Computed values

r²SCAN run on Pd5La3Si (space group #74) finished: EFG tensor eigenvalue Vzz for Si = 0.41 ×10²¹ V/m², Si quadrupolar asymmetry parameter ηQ = 0.06
r2SCAN+rVV10 run on C15H19AuClN3O (space group P21) finished: EFG tensor eigenvalue Vzz for O = -17.9 ×10²¹ V/m², O quadrupolar asymmetry parameter ηQ = 0.41, O quadrupolar coupling magnitude = 11.1 MHz, max. NQR freq. (O) = 3.22 MHz, EFG tensor eigenvalue Vzz for Cl = 14.9 ×10²¹ V/m², Cl quadrupolar asymmetry parameter ηQ = 0.07
r²SCAN run on Ta4AgS8 (space group #194) finished: EFG tensor eigenvalue Vzz for Ag = -1.40 ×10²¹ V/m², Ag quadrupolar asymmetry parameter ηQ = 0.00
r²SCAN run on Sn3RuLa5 (space group #193) finished: EFG tensor eigenvalue Vzz for Ru = -0.88 ×10²¹ V/m², Ru quadrupolar asymmetry parameter ηQ = 0.00, Ru quadrupolar coupling magnitude = 9.74 MHz, max. NQR freq. (Ru) = 2.92 MHz, EFG tensor eigenvalue Vzz for Sn = 14.9 ×10²¹ V/m², Sn quadrupolar asymmetry parameter ηQ = 0.64